First-principles data

[r²SCAN] AuSbO3 [C2/m], 121Sb Mössbauer spectrum: Sb Mössbauer isomer shift with respect to InSb = 7.41 mm/s, Sb quadrupole coupling constant = -3.33 mm/s, Vzz(Sb) = 7.59 ×10²¹ V/m², η of the EFG at Sb = 0.78
[r²SCAN] Zn₃Pd₄MgSr₂ [P-4m2]: occupation n_4d per Pd atom = 9.7, occupied Pd 4d band centre relative to EF = -3.09 eV, occupation n_3d per Zn atom = 10, occupied Zn 3d band centre relative to EF = -7.31 eV
[LDA] HfScC₂ [P6₃/mmc]: volume per atom = 12 A^3/atom
[GGA-PBEsol] ScInAg₂O₄ [P-3m1]: VRH shear modulus G = 35.49 GPa, Young's modulus E in the Hill approximation = 97.67 GPa, elastic constant C11 = 191.2 GPa, elastic constant C12 = 71.89 GPa, elastic constant C13 = 90.99 GPa
[PET-OMAD-S+D3(BJ) (machine-learned potential)] Zn₃Cd₂MgS₆ [P3m1], +1% equibiaxial strain in (11-20): strain energy Es = 1.481 meV/atom, mean in-plane normal stress in the tension-positive convention = 1.141 GPa
[r²SCAN] KY3F10 [Fm-3m]: ε(0) = 9
[r²SCAN] Al₃RhCo₂ [P4/mmm]: resistivity–mean free path product along the worst axis = 39.7 ×10⁻¹⁶ Ω m²
[r2SCAN with HSE06 band edges] Dy3AgGeS7 [P63], Ge vacancy, in the growth that favours it most (remark: further charges may be stable): formation energy in the +2 charge state with the Fermi level at the valence band maximum = 0.45 eV, formation energy in the +1 charge state with the Fermi level at the valence band maximum = 1.61 eV, formation energy in the 0 charge state with the Fermi level at the valence band maximum = 2.68 eV, formation energy in the -1 charge state with the Fermi level at the valence band maximum = 4.38 eV, formation energy in the -2 charge state with the Fermi level at the valence band maximum = 5.33 eV, formation energy in the -4 charge state with the Fermi level at the valence band maximum = 8.70 eV
[r²SCAN] FeMnSc [Imma]: formation energy per atom = -0.1 eV per atom
[r²SCAN] NbMoN [P4/nmm]: a-axis length = 3.091 Å, cell length c = 7.797 Å, ρ_calc = 9.045 g/cm³, ⟨dNN⟩ = 2.169 Å; vs observed: a = 3.095, c = 7.799 Å
[MACE-MPA-0 (machine-learned potential)] MoHfZr [I4mm]: wavenumber of the lowest-lying optical phonon at the Brillouin zone centre (negative if imaginary) = 92.07 cm^-1
[r2SCAN+rVV10] P2WO8 [P-3m1]: volume per atom = 12 A^3/atom
[GGA-PBEsol] BiTaLi₆O₈ [Fmm2], -2% [010] uniaxial strain: volume per atom = 10 A^3/atom
[r2SCAN+rVV10] InSbSe₃ [Pnma]: stiffness coefficient c44 = 15.9 GPa, stiffness coefficient c55 = 9.6 GPa, stiffness coefficient c66 = 25.5 GPa
[r2SCAN+rVV10 shifted to the HSE06 gap] Cs₈H₅F₃ [R-3m]: direct-transition absorption onset at α = 1 × 10⁴ cm⁻¹ = 3.63 eV, computed blueshift of the absorption onset from the bandgap = 0.06 eV, direct-transition absorption onset at α = 10 × 10⁴ cm⁻¹ = 4.61 eV, 589 nm absorption coefficient due to k-conserving transitions = 0.00 per μm, η_max of an ideal 0.5 μm thick solar cell (direct transitions only) = 0.7 %
[r2SCAN+U+rVV10] MnLiKI₄ [I-4]: average electron effective mass = 2.10 mₑ